Calculated properties

Task: estimate the vdW-DF-C09 result for Au5Ag5Pt2 [Pmmm] (-1% uniaxial strain along [010]).
Answer: density of states within about 0.4 eV of the Fermi level 0.379 states/eV per atom

Task: estimate the DFT (r2SCAN) result for AuNiCr2 [P4/mmm].
Answer: density of states within about 0.4 eV of the Fermi level 1.184 states/eV per atom and largest spin moment on one atom 3.407 μB

Task: estimate the rMS-RPBEl result for ditantalum silicide (Ta2Si) [I4/mcm].
Answer: density of states within about 0.4 eV of the Fermi level 0.578 states/eV per atom

Task: estimate the DFT (PBEsol) result for a Si atom occupying an Al lattice site in H-phase AlTi2N (25% Si).
Answer: density of states within about 0.4 eV of the Fermi level 0.439 states/eV per atom

Q: What does vdW-DF-cx give for Ir2YLaAs2 [Imm2] (1 + 1 superlattice)?
A: The density of states within about 0.4 eV of the Fermi level is 0.571 states/eV per atom.

Q: What does DFT (r2SCAN) give for a Pd atom occupying a Pt lattice site (site 3 of 5) in Pt5Co [Amm2] (1 in 30)?
A: The density of states within about 0.4 eV of the Fermi level is 1.049 states/eV per atom, the spin polarisation near the Fermi level is -24.40 %, the net spin moment of the cell is 22.69 μB and the largest spin moment on one atom is 2.294 μB.

Task: estimate the DFT (LDA) result for Sn4ZnAlIn4Mg2 [I222] (-1.5% biaxial strain in the (010) plane).
Answer: density of states within about 0.4 eV of the Fermi level 0.376 states/eV per atom

Q: What does SOGGA give for ZnCa4Ba [P4/mmm]?
A: The density of states within about 0.4 eV of the Fermi level is 1.159 states/eV per atom.

Task: estimate the DFT (r2SCAN) result for AgCu4NiIr [Cm].
Answer: density of states within about 0.4 eV of the Fermi level 0.659 states/eV per atom and energy of mixing from IrNiCu5 and IrNiAg5 in the Cm structure 51.80 meV/atom

Q: What does HSEsol give for a neutral Ca-on-Y antisite in Pt4YCa3 [I4/mmm] (32-atom cell)?
A: The density of states within about 0.4 eV of the Fermi level is 0.218 states/eV per atom.

Q: What does SCAN give for Ti5HfC6 [P-3m1]?
A: The density of states within about 0.4 eV of the Fermi level is 0.138 states/eV per atom.

Q: What does hybrid DFT (HSE06) give for a neutral Ag vacancy in IrAgCu2Al4 [P3m1] (32-atom cell)?
A: The density of states within about 0.4 eV of the Fermi level is 0.203 states/eV per atom.

Q: What does DFT (r2SCAN) give for a neutral Si monovacancy (next to 3 Ge and 1 Si) in ordered Sn0.5Ge0.125Si0.375 [R3m] (32-atom cell) (remark: doubtful: the average over energy may be far from the value at the Fermi level itself, and can even change the other way)?
A: The density of states within about 0.4 eV of the Fermi level is 0.204 states/eV per atom.

Q: What does MS-PBEl give for TaHf3SiC [Aem2]?
A: The density of states within about 0.4 eV of the Fermi level is 0.415 states/eV per atom.

Task: estimate the rVV10 result for a Sn atom occupying a Se lattice site in 2H-tantalum diselenide (1 in 16).
Answer: density of states within about 0.4 eV of the Fermi level 0.658 states/eV per atom

Task: estimate the SOGGA11 result for Sn substituting for In in Nb3In [P4/mmm] (1 in 8).
Answer: density of states within about 0.4 eV of the Fermi level 0.654 states/eV per atom